Computed values

| Crystal | Symmetry | Case | Method | Result |
|---|---|---|---|---|
| Pd3In | Pm-3m | +1% uniaxial strain parallel to [001] | PET-OMAD-S (machine-learned potential) | average volume per atom 15.7 Å3/atom |
| HoSH | P-6m2 | - | GGA-PBEsol | density ρ 7.696 g/cm³; avg. NN distance r_NN 2.348 Å; length of lattice vector a 3.677 Å; c 3.648 Å; average S-site bond length (12 nearest neighbors) 2.799 Å |
| Co2Ni | P-3m1 | double counting: fixed, kelvin: 600 | PBEsol+DMFT at 600 K with a fixed double counting | minimum of the magnetic-ion character at the VBM and at the CBM (DMFT, 0 if gapless or if the gap is set by a wide band) 0.00 % |
| Rb2AgSnBr5 | Cmc21 | - | r²SCAN+rVV10 | main component V_zz of the EFG tensor at Ag 9.12 ×10²¹ V/m²; quadrupole asymmetry parameter for silver 0.43; main component V_zz of the EFG tensor at Sn 2.44 ×10²¹ V/m²; quadrupole asymmetry parameter for tin 0.94 |